Computed values

| Compound | Space group | Theory | Result |
|---|---|---|---|
| ZrNi2Sn | P63/mmc, No. 194 | PBEsol | cell volume 124.5 Å³; number of atoms in the cell 8; volume per atom 15.57 Å³ |
| BaSn2 | P63mc, No. 186 | r2SCAN | cell volume 453.7 Å³; number of formula units Z 4 |
| PtCu2Al4 | Cmmm, No. 65 | r2SCAN | volume of the conventional unit cell (Z = 2) 203.4 Å³ |
| MnCoFe6Pd2Ni2 | Pm, No. 6 | MACE-MPA-0 (machine-learned potential) | unit-cell volume (12 atoms) 149.1 Å³ |
| Ba2MgUO6 | Fm-3m, No. 225 | r2SCAN | cell volume V (40 atoms) 588.9 Å³; volume per atom 14.72 Å³ |
| Cs2NpCl6 | Fm-3m, No. 225 | r2SCAN | unit cell volume 1214 Å³; number of atoms in the cell 36 |
| Mg2BeF6 | Pnma, No. 62 | r2SCAN+U | volume of the conventional unit cell (Z = 4) 379.1 Å³ |
| thorium(IV) nitride | R-3m, No. 166 | BEEF-vdW | unit cell volume (hexagonal axes, Z = 3) 361.2 Å³ |
| Y3ScCu4 | Im-3m, No. 229 | PBE | volume of the unit cell (16 atoms) 322.6 Å³; volume per atom 20.16 Å³ |
| BiAsF10 | P4/m, No. 83 | SevenNet-0+D3(BJ) (machine-learned potential) | unit cell volume 189.9 Å³; number of formula units Z 1; volume per atom 15.83 Å³ |
| Bi4FeAl7O18 | P2 | r2SCAN+U | unit cell volume (30 atoms) 365.7 Å³; volume per atom 12.19 Å³ |
| PtNi5Sn2 | I4/mmm, No. 139 | LDA | volume of the conventional unit cell 205.1 Å³; number of atoms in the cell 16 |
| Hf3TiS2Se6 | C2, No. 5 | rev-vdW-DF2 | volume of the conventional unit cell 561.9 Å³; number of formula units Z 2 |
| antifluorite diberyllium boride | Fm-3m, No. 225 | vdW-DF3-opt2 | unit cell volume (Z = 4) 94.68 Å³ |
| Ga6P3Sb2As | Cm, No. 8 | PET-MAD-S 1.6 (machine-learned potential) | volume of the conventional unit cell (Z = 2) 559.2 Å³ |
| MgOBr | C2/m, No. 12 | r2SCAN+D3(BJ) | volume of the conventional unit cell 207.1 Å³; number of formula units Z 4 |
| hcp zinc | P63/mmc, No. 194 | PBE | unit cell volume (2 atoms) 30.04 Å³ |
| ordered Sr2Zn0.5Cd0.5Si2OS6 | P-4, No. 81 | r2SCAN | unit cell volume 551.1 Å³; number of atoms in the cell 24; volume per atom 22.96 Å³ |
| NiAs-type magnesium oxide | P63/mmc, No. 194 | PET-MAD-S 1.6 (machine-learned potential) | cell volume (Z = 2) 37.70 Å³ |
| RbAsBr4 | C2 | SevenNet-l3i5 (machine-learned potential) | unit cell volume 503.3 Å³; number of atoms in the cell 12 |
| Sn5Te6 | R-3m, No. 166 | HSE06 | unit cell volume (hexagonal axes, Z = 3) 1068 Å³ |
| HgCl | I4/mmm | r2SCAN+D4 | cell volume V 219.6 Å³; number of atoms in the cell 8 |
| Ca4NSbBr2 | I-4m2, No. 119 | PBEsol | unit cell volume 414.7 Å³; number of atoms in the cell 16; volume per atom 25.92 Å³ |
| Ca3SSe2 | P3m1 | PBE | volume of the unit cell (Z = 2) 308.1 Å³ |